compound & functional & remark & result \\
\hline
Ag$_2$SeO$_4$(001) on top of rhombohedral InSe(0001) & r2SCAN+rVV10 & - & work of separation 0.335 J/m²; shortest distance across 2.93 Å; interface dipole 0.733 eV \\
Ti$_2$Se(100) on top of hexagonal CdS(11$\bar{2}$0) & r2SCAN+rVV10 & this method failed a lab check: work of separation & work of separation 2.15 J/m² \\
P-4m2 Ga2AsP(100) [zincblende (110)] on R-3m Ba3As2O8(01-12) & r2SCAN+rVV10 & - & work of separation 1.04 J/m²; shortest distance across 2.01 Å; interface dipole 2.25 eV \\
TaNi$_3$(010) on top of LaOF(100) & r2SCAN+rVV10 & this method failed a lab check: work of separation & work of separation 2.09 J/m² \\
P63/mmc Hf2S(0001) on Cmcm YGe3(001) & r2SCAN+rVV10 & - & work of separation 3.12 J/m²; shortest distance across 2.58 Å; contact potential 0.38 eV \\
Nb$_{21}$S$_8$(100) on top of YBO$_3$(100) & r2SCAN+rVV10 & this method failed a lab check: work of separation & work of separation 1.31 J/m² \\
F-43m CdSe(110) on Fdd2 Au2O3(010) & r2SCAN+rVV10 & - & work of separation 1.55 J/m²; shortest distance across 2.18 Å; interface dipole -0.82 eV \\
ZnIn$_2$Se$_4$(100) on top of orthorhombic BaTiO$_3$(100) & r2SCAN+rVV10 & - & work of separation 0.31 J/m²; shortest distance across 2.81 Å; interface dipole -0.52 eV \\